orthorhombic La3RuAu2 (Cmmm) | r2SCAN | nearest neighbours (La–Ru) 2.85 Å | nearest neighbours (La–Au) 3.16 Å
rhombohedral CsInBrCl (R3m) | r2SCAN+rVV10 | nearest neighbours (In–Cl) 3.25 Å | nearest neighbours (In–Br) 3.28 Å | nearest neighbours (Cs–Cl) 3.41 Å
NiCO3 (Pnma) | r2SCAN+U | nearest neighbours (C–O) 1.28 Å | nearest neighbours (Ni–O) 2.05 Å
triclinic MnCr3(PO4)6 (P1) | r2SCAN+U | nearest neighbours (P–O) 1.52 Å | nearest neighbours (Cr–O) 1.78 Å | nearest neighbours (Mn–O) 1.87 Å